Calculated properties

r2SCAN predicts that triclinic CuTeF₆ (P1̄, #2) has a volume of the unit cell (8 atoms) of 115.4 Å³ and a volume per atom of 14.43 Å³. revTPSS predicts that cubic Sc₃GaN₄ (P4̄3m, #215) has a volume of the conventional unit cell of 111.2 Å³ and a number of atoms in the cell of 8. PBEsol predicts that orthorhombic HfSiC₂ (Pmn2₁, #31) has a volume of the unit cell of 89.83 Å³, a number of formula units Z of 2 and a volume per atom of 11.23 Å³. vdW-DF-cx gives rhombohedral AlScYLaO₆ (R3, #146) a unit cell volume (hexagonal axes, Z = 3) of 372.0 Å³ and a volume per atom of 12.40 Å³. PBEsol gives In2GaAs3 (Cmc21) a unit cell volume (Z = 4) of 630.2 Å³. r²SCAN+U predicts that cubic MnKRbF₆ (F4̄3m, #216) has a cell volume V of 574.6 Å³ and a number of formula units Z of 4. r²SCANh gives tetragonal ZrPbO₄ (I4₁/a, #88) a unit-cell volume (Z = 4) of 288.7 Å³ and a volume per atom of 12.03 Å³. GAM predicts that orthorhombic Ga₂AsP (Pmc2₁, #26) has a unit cell volume (8 atoms) of 181.9 Å³. PBEsol predicts that orthorhombic PbCaPBr (Pmm2, #25) has a conventional cell volume (Z = 1) of 147.8 Å³ and a volume per atom of 36.96 Å³. r²SCAN+D3(BJ) gives rhombohedral GaZn₃AlSe₆ (R3m, #160) a unit cell volume (hexagonal axes, 33 atoms) of 740.3 Å³. r²SCAN+D3(BJ) predicts that Bi2S2Te (R3m) has a conventional cell volume (hexagonal axes, 15 atoms) of 430.3 Å³. PET-OMAD-S (machine-learned potential) predicts that HfGeSe (P4/nmm) has a unit cell volume (6 atoms) of 109.9 Å³ and a volume per atom of 18.32 Å³. r²SCAN+U predicts that orthorhombic In₃Fe₂MnO₉ (Cmcm, #63) has a conventional cell volume (Z = 4) of 706.2 Å³. HSE12s predicts that orthorhombic YMg₅ (Cmmm, #65) has a volume of the unit cell of 296.4 Å³ and a number of formula units Z of 2. SevenNet-0+D3(BJ) (machine-learned potential) predicts that tetragonal SrBaF₄ (P4/mmm, #123) has a unit-cell volume of 110.9 Å³ and a number of formula units Z of 1. r²SCAN+SOC gives rhombohedral YFrS₂ (R3̄m, #166) a volume of the unit cell (hexagonal axes) of 359.1 Å³, a number of formula units Z of 3 and a volume per atom of 29.93 Å³.